crystal & space group & theory & result \\
\hline
Fe$_4$Te$_3$SeS$_4$ & Cm & r²SCAN & unit cell volume 412.1 Å³; number of formula units Z 2 \\
YCoSi & P63/mmc & r²SCAN & unit cell volume (Z = 2) 107.4 Å³ \\